| Compound | Space group | Theory | Result |
|---|---|---|---|
| ScInGaN3 | P3m1 | PET-OMAD-S (machine-learned potential) | unit-cell volume (6 atoms) 66.24 Å³; volume per atom 11.04 Å³ |
| Mo<sub>3</sub>Nb<sub>2</sub> | C2/m, #12 | MACE-MPA-0 (machine-learned potential) | volume of the unit cell (10 atoms) 165.8 Å³; volume per atom 16.58 Å³ |
| Cd3Hg2Se2Te3 | R3m | HISS | cell volume (hexagonal axes) 964.4 Å³; number of atoms in the cell 30 |
| RhPt3B4 | C222 | r²SCAN | volume of the unit cell 216.9 Å³; number of formula units Z 2; volume per atom 13.56 Å³ |